Ag₂AtF·H₂O (space group P2₁); r2SCAN + SOC; r2SCAN gap with the coupling 0.59 eV
C₁₄H₃₂N₂O₈P₂ (space group P1̄); r2SCAN + SOC; r2SCAN gap with the coupling 4.61 eV